Computed values

thallium scandium selenide (TlScSe2) in P-3m1, element: Tl by r2SCAN+rVV10, harmonic, at constant volume -> harmonic vibrational heat capacity at 298 K calculated with r2SCAN 96.0 J/(mol K)
NiHgIn4 in Cmmm by a learned potential, harmonic, at constant volume, on a structure that the potential relaxed and DFT didn't -> constant-volume heat capacity CV at 298 K (MLIP, harmonic approximation) 145.8 J/(mol K)
antifluorite Mg2Ge in Fm-3m by GGA-PBEsol -> direction-averaged CLTE at 300 K 15.38 ppm/°C, average Grüneisen parameter at 300 K 1.376, heat capacity at 300 K under constant pressure 70.65 J/(mol K), entropy at 298.15 K 89.10 J/(mol K) [experimental value: linear thermal expansion coefficient 15 10⁻⁶/K (300 K), Grüneisen parameter 1.38 (high-temperature value, thermal expansion), heat capacity 16.62 cal/(mol K) (298 K), standard entropy 86.7 J/(mol K) (298 K)]
calcium arsenide (Ca2As) in I4/mmm by GGA-PBEsol -> entropy at 298.15 K 110.04 J/(mol K)
TlICl in I4/mmm by r2SCAN+rVV10, harmonic -> upper edge divided by lower edge of the lowest-frequency gap in the r2SCAN phonon spectrum (set to 1 without a gap) 1, zero-point energy (ZPE) calculated with r2SCAN 14.5 meV/atom, DFT (r2SCAN) vibrational entropy at T = 298 K 163.5 J/(mol K)
yttrium selenide (Y6Se5) in C2/m by a learned potential, harmonic, on a structure that the potential relaxed and DFT didn't -> upper-to-lower edge frequency ratio of the lowest phonon band gap (machine-learning potential, 1 if no gap) 1.21, zero-point energy from a machine-learned potential 27.2 meV/atom, vibrational contribution to the entropy at T = 298 K (ML potential) 405 J/(mol K)
bcc Na, at 4 GPa by PET-OMAD-S (machine-learned potential) -> direction-averaged CLTE at 300 K 24.06 ppm/°C, average Grüneisen parameter at 300 K 0.986, heat capacity at 300 K under constant pressure 24.70 J/(mol K), entropy at 298.15 K 41.48 J/(mol K) [experimental value: Na (Im-3m) at ambient pressure: linear thermal expansion coefficient 71 10⁻⁶/K (253 to 373 K), Grüneisen parameter 1.25 (298 K, from thermal expansion data), heat capacity 28.3 J/(mol K) (298 K), standard entropy 51.21 J/(mol K) (298 K)]
Th-Ir-Al compound Th2Ir3Al9 in Cmcm by r2SCAN, quasi-harmonic to first order, at constant pressure, with the electrons' part, if any -> heat capacity at constant pressure at 300 K (r2SCAN) 315 J/(mol K)
titanium nitride (TiN), at 2.5 GPa by GGA-PBEsol -> direction-averaged CLTE at 300 K 6.364 ppm/°C, average Grüneisen parameter at 300 K 1.808, heat capacity at 300 K under constant pressure 37.02 J/(mol K), entropy at 298.15 K 29.30 J/(mol K) [experimental value: TiN (Fm-3m) at ambient pressure: linear thermal expansion coefficient 9.35 10⁻⁶/K (298 to 1373 K), heat capacity 8.86 cal/(mol K) (298.15 K, low-temperature calorimetry), standard entropy 7.24 cal/(mol K) (S(298.15 K) - S(0 K))]
MoNiP2 in P63/mmc by PBEsol, quasi-harmonic to first order, at constant pressure, with the electrons' part, if any -> PBEsol specific heat at constant pressure at 300 K 87.6 J/(mol K)
YScP2O8 in I-4m2 by GGA-PBEsol -> entropy at 298.15 K 180.6 J/(mol K), n∞ (orientational average) 1.899, birefringence n∥ − n⊥ relative to the optic axis 0.134
AlB2-type VB2 in P6/mmm by GGA-PBEsol -> direction-averaged CLTE at 300 K 5.382 ppm/°C, average Grüneisen parameter at 300 K 1.466, heat capacity at 300 K under constant pressure 45.60 J/(mol K), entropy at 298.15 K 30.69 J/(mol K) [experimental value: linear thermal expansion coefficient 7.6 10⁻⁶/K (300 to 1300 K), heat capacity 48.6 J/(mol K) (hexagonal), standard entropy 7.2 cal/(mol K) (298 K)]